Computed values

With r2SCAN, we obtain for Nb$_2$GaB in P6$_3$/mmc a ρλ along the worst axis of 27.0 ×10⁻¹⁶ Ω m².
Calculations on TiTaC in C2/m with r2SCAN yield a ρλ along the worst axis of 20.0 ×10⁻¹⁶ Ω m².
Calculations on V$_2$PtGa in P4/mmm with r2SCAN yield a ρλ along the worst axis of 10.4 ×10⁻¹⁶ Ω m².
Calculations on Y$_3$Ir$_2$PdIn$_2$Sn in Amm2 with r2SCAN yield a ρλ along the worst axis of 21.5 ×10⁻¹⁶ Ω m².
With r2SCAN, we obtain for HfP2 in P4/nmm a ρλ along the worst axis of 43.0 ×10⁻¹⁶ Ω m².
With r2SCAN, we obtain for CrFe$_{14}$Co in Cmmm a ρλ along the worst axis of 12.7 ×10⁻¹⁶ Ω m² and a spin polarization of the current of 44 %.
Calculations on Ca$_2$CoRh$_2$Ir$_2$B$_4$ in Fmmm with r2SCAN yield a ρλ along the worst axis of 33.5 ×10⁻¹⁶ Ω m².
With r2SCAN, we obtain for Y$_6$ZnGa$_2$ in Immm a ρλ along the worst axis of 63.5 ×10⁻¹⁶ Ω m².
With r2SCAN, we obtain for Sc3Zn7Al2 in R-3m a ρλ along the worst axis of 17.8 ×10⁻¹⁶ Ω m².
Calculations on RuRh2Au in P4/mmm with r2SCAN yield a ρλ along the worst axis of 9.28 ×10⁻¹⁶ Ω m².
With r2SCAN+rVV10, we obtain for SnAsSe$_4$ in C2/m a ρλ along the worst axis of 81.8 ×10⁻¹⁶ Ω m².
Calculations on Sc2CoCuSn2 in P3m1 with r2SCAN yield a ρλ along the worst axis of 53.0 ×10⁻¹⁶ Ω m².
With r2SCAN, we obtain for ScCo$_6$As$_4$ in P$\bar{6}$m2 a ρλ along the worst axis of 104 ×10⁻¹⁶ Ω m².
With r2SCAN, we obtain for Co2PdGe2 in P4/mbm a ρλ along the worst axis of 20.7 ×10⁻¹⁶ Ω m².
With r2SCAN, we obtain for Cu$_4$Au$_3$Ga$_2$ in C2/m a ρλ along the worst axis of 12.7 ×10⁻¹⁶ Ω m².
With r2SCAN, we obtain for NiSi in C2/m a ρλ along the worst axis of 13.4 ×10⁻¹⁶ Ω m².